DFT results

| Compound | Space group | Method | Volume of the conventional unit cell (10 atoms) [Å³] |
|---|---|---|---|
| tetragonal Mg₂LaPtGa | I4mm, tetragonal | PET-MAD-S 1.6 (machine-learned potential) | 220.8 |